Computed values

At the r²SCAN + SOC level, CrRhV6 (Cmmm, orthorhombic) shows a m_L(Cr) with spins along the c direction of -0.003 μ_B.
According to DD-RSH-CAM with spin-orbit coupling, GaNbO4 (gallium niobate) (C2/m, monoclinic) has a calculated E_g of 6.49 eV.
At the r²SCAN+U level, CoIr3O12Sr4 (P-1, triclinic) shows a net magnetization of 0.40 Bohr magnetons per atom.
At the r²SCAN + SOC level, CoFeTaZn (F-43m, cubic) shows a m_L(Fe) with spins along the c direction of 0.069 μ_B, a m_L(Co) with spins along the c direction of 0.085 μ_B and a Co orbital moment for magnetization along the a axis of 0.063 μ_B.
At the r²SCAN+rVV10 level, the NiO(100)/Cu2CdGeTe4(001) interface shows an ideal work of separation of 0.805 J/m², a shortest nearest-neighbour distance across the interface of 1.99 Å and an interfacial dipole shift of -0.327 eV.
According to TM, a neutral Rh vacancy (5-fold site) in La2Rh3AlSi4 (P-4m2) (30-atom cell) has a D(E) averaged from about 0.4 eV below to about 0.4 eV above E_F of 0.507 states/eV per atom.
At the r²SCAN level, Ag2ScY (Fm-3m, cubic) shows a distance between the nearest scandium and silver atoms of 3.05 Å and a distance between the nearest yttrium and silver atoms of 3.05 Å.
At the r²SCAN+rVV10 level, CeI2O2Y (P4mm, tetragonal) shows a m_e* of 2.60 m_0.
According to r²SCAN, with PBEsol+U's ε∞, BaCa2O5Rh (Immm, orthorhombic) has a maximum zone-center phonon frequency with LO-TO splitting of 767 1/cm and a static birefringence Δn(0) of 3.10.
According to r²SCAN, PdSr3Zn (P21/m, monoclinic) has an ε_1 at 633 nm of -5.2 and an imaginary part of the dielectric constant at a wavelength of 633 nm of 9.9.
According to r²SCAN+rVV10, K3Np2RbTe6 (C2/m, monoclinic) has a conduction-band density-of-states effective mass of 13 m_0, a N_c at 300 K of 1.1e+21 cm⁻³, a ΔE to next CB (same spin) of 0.09 eV, a hole effective mass of 1.3 m_0, a m_dh* of 2.8 m_0 and a hole effective density of states (Nv) at 300 K of 1.2e+20 cm⁻³.
At the r²SCAN level, F8LaNa2Sr (I-4m2, tetragonal) shows a spontaneous magnetization of 0.064 T and a spin polarisation at the Fermi level of -100 %.